compound & space group & method & remark & net magnetization [μB/atom] \\
\hline
ordered Mg0.75Cd0.25Se0.125S0.875 & #156 & r2SCAN & - & 0.00 \\
Cu3CrS4 & #121 & r2SCAN & - & 0.12 \\
PbTi2O5 & #59 & r2SCAN+U & - & 0.00 \\
YNi3Si2 & C2/m & r2SCAN & - & 0.05 \\
C15H14BrMnN2O3S & #2 & r2SCAN+rVV10 & - & 0.00 \\
HoZn2 & #74 & r2SCAN & 4f moments left out & 0.00 \\
KCrVCl6 & P-31c & r2SCAN+U+rVV10 & - & 0.67 \\
Pd3S8 & R-3 & r2SCAN+rVV10 & - & 0.00 \\
ZrAu2 & #139 & r2SCANh & - & 0.02 \\
ordered Mg0.5Cd0.5CuO2 & #160 & r2SCAN+rVV10 & - & 0.24 \\
DyPtPb & F-43m & PBEsol+SOC & not the ground state & 1.62 \\
MnAu6Zn & #12 & r2SCAN & - & 0.00 \\